DFT results

C2/c Y2SiO5(20-1) on top of Im-3m Nb(110)
functional: r²SCAN+rVV10
remark: this method missed its lab check
out-of-plane static εr of the film: 11.0